First-principles data

tetragonal Ga3CuAs2Se2 (P-4m2), at 1.5 GPa by GGA-PBEsol => lowest optical phonon at the zone centre (negative if imaginary) 53.24 cm⁻¹
rhombohedral Mo2VC2 (R-3m) by GGA-PBEsol => density 8.19 g/cm³, energy above competing phases 77 meV/atom, states at Fermi level 0.52 per eV per atom